Nb3Ge2 (space group No. 127) | r2SCAN | conventional cell volume 167.3 Å³ | number of atoms in the cell 10
Nb4VC2N3 (space group P-6m2) | PET-OMat-S (machine-learned potential) | volume of the conventional unit cell (Z = 1) 108.7 Å³
Sn3Ge (space group No. 81) | r2SCAN | volume of the unit cell 396.0 Å³ | number of formula units Z 3
CuAu-type InCuS2 | r2SCAN | cell volume (Z = 1) 85.04 Å³
MnCuCs2I2Cl4 (space group No. 69) | PBEsol | conventional cell volume (Z = 4) 1206 Å³
Cd2GeSe4 (space group Ama2) | MACE-MPA-0 (machine-learned potential) | volume of the conventional unit cell 815.5 Å³ | number of atoms in the cell 28 | volume per atom 29.12 Å³
Sn6Ru3CoZr6 (space group No. 174) | r2SCAN | volume of the unit cell (16 atoms) 317.7 Å³
Sn5Ge6C (space group P3m1) | r2SCAN | unit-cell volume 313.4 Å³ | number of formula units Z 1 | volume per atom 26.12 Å³
InHf3N (space group No. 63) | r2SCAN+rVV10 | unit cell volume 350.4 Å³ | number of atoms in the cell 20
ReBa2GeO6 (space group No. 164) | PBEsol | volume of the conventional unit cell (10 atoms) 147.6 Å³ | volume per atom 14.76 Å³
VCuRb2S4 (space group No. 70) | r2SCAN+D3 | unit-cell volume (Z = 8) 1655 Å³
Y4Pt4GaSn5 (space group P1) | r2SCAN | unit cell volume 305.4 Å³ | number of formula units Z 1
B1 PbS | LDA | unit-cell volume 196.0 Å³ | number of formula units Z 4
ThCr2Si2-type Pd2LaAs2 | PBE | unit cell volume (Z = 2) 199.1 Å³
rock-salt SnSe (space group Fm-3m) | r2SCAN | unit cell volume 218.0 Å³ | number of atoms in the cell 8
Au2Th (space group No. 191) | LDA | volume of the unit cell 64.37 Å³ | number of formula units Z 1
CaBaSe2 (space group No. 123) | PBEsol+D3(BJ) | cell volume 120.2 Å³ | number of formula units Z 1
Sn5S4Te (space group C2/m) | PET-OMAD-S (machine-learned potential) | volume of the unit cell (20 atoms) 500.1 Å³
δ-TiH2 (space group Fm-3m) | vdW-DF-cx | conventional cell volume (Z = 4) 84.48 Å³ | volume per atom 7.040 Å³
cubic perovskite ZrBaO3 | r2SCAN+D3(BJ)-ATM | unit-cell volume (Z = 1) 73.91 Å³
AuCoSi2 (space group No. 31) | PBE | conventional cell volume (8 atoms) 114.4 Å³
Cu3Zr4 (space group No. 139) | r2SCAN | conventional cell volume 254.7 Å³ | number of atoms in the cell 14
Pt2Al3 (space group P-3m1) | rSCAN | unit-cell volume (5 atoms) 79.60 Å³
GaInSe2 (space group No. 12) | HSE06+D3 | unit-cell volume 887.1 Å³ | number of formula units Z 8
SnIn2PdPt2Y3 (space group No. 38) | PBEsol | volume of the conventional unit cell (Z = 2) 377.0 Å³ | volume per atom 20.94 Å³
InSrS2Cl (space group No. 12) | PBEsol | unit cell volume (20 atoms) 548.3 Å³ | volume per atom 27.41 Å³
GaScN2 (space group C2/m) | HISS | unit cell volume 246.4 Å³ | number of atoms in the cell 24
trirutile MgBi2O6 | r2SCANh | unit-cell volume 225.5 Å³ | number of formula units Z 2 | volume per atom 12.53 Å³
BiSnTe3 (space group No. 148) | SCAN+rVV10 | volume of the unit cell (hexagonal axes) 1062 Å³ | number of formula units Z 6
NiAgIn (space group F-43m) | PET-OMat-S (machine-learned potential) | cell volume 227.0 Å³ | number of formula units Z 4 | volume per atom 18.91 Å³
AgFeI4 (space group C2) | PBEsol | volume of the unit cell (Z = 2) 434.7 Å³
PdCuK2F6 (space group No. 139) | r2SCAN | volume of the conventional unit cell 285.8 Å³ | number of atoms in the cell 20